r2SCAN+rVV10 with HSE06 band edges run on GaN(11-20) (P6_3mc) covered by MoC(11-20) (P-6m2) (remark: this method failed a lab check: a barrier's change between two metals on one substrate) finished: electron Schottky barrier = 0.311 eV, hole Schottky barrier = 2.89 eV
r2SCAN+U run on CaFe3(CO3)4 (space group R3) finished: energy above hull (E_hull) = 18 meV per atom, theoretical density = 3.50 g/cm³
DFT (r2SCAN) run on TiNbPt2 (space group Cmmm) finished: formation energy per atom = -0.83 eV/atom
r2SCAN+rVV10 shifted to the HSE06 gap run on C12H12NaO12Sm (space group C222_1) finished: n(0) = 1.67, high-frequency dielectric constant = 2.80, index of refraction n for 589 nm light = 1.71, static electronic birefringence = 0.205, Δn at 589 nm = 0.242, Abbe coefficient = 26
DFT (r2SCAN) run on FeB-type MnB (space group Pnma), (211) surface finished: surface formation energy = 2.68 J m⁻²
r2SCAN+rVV10 run on Cs3Sc2Cl9 (space group R-3c) finished: energy above hull (E_hull) = 0.0 meV per atom, cohesive energy Ec = 4.16 eV/atom, theoretical density = 3.28 g/cm³
r2SCAN+U run on GaMoO2 (space group P2/c) finished: theoretical density = 6.14 g/cm³
r2SCAN+rVV10 run on In4Se3S (space group P63mc), at 600 K finished: frequency ω at which the normalized cumulative κL of 100 nm grains reaches 50% = 49 cm-1, frequency ω at which the normalized cumulative κL of 100 nm grains reaches 90% = 83 cm-1
DFT (r2SCAN) run on MgNb3Fe8 (space group R3m) finished: site-resolved magnetic moment (Mg) = -0.13 μ_B
r2SCAN+U+rVV10 run on BeCoI4 (space group I-4) finished: me* in the ab plane = 14 m0, electron m* (∥ c) = 8.7 m0
DFT (r2SCAN) run on MgTa4Se8 (space group C2/m) finished: Mg-site Vzz = -1.26 ×10²¹ V/m², asymmetry parameter η of the Mg EFG tensor = 0.46, absolute value of the nuclear quadrupole coupling constant of magnesium = 6.07 MHz, maximum magnesium nuclear quadrupole resonance (NQR) frequency = 1.75 MHz
HSE06 with spin–orbit coupling run on InSiTe3 (space group P-31m), conduction-band electrons finished: peak τ-scaled power factor σS²/τ at 300 K = 8.0 ×10¹⁰ W/(m K² s), peak τ-scaled power factor σS²/τ at 600 K = 26 ×10¹⁰ W/(m K² s), peak τ-scaled power factor σS²/τ at 900 K = 45 ×10¹⁰ W/(m K² s)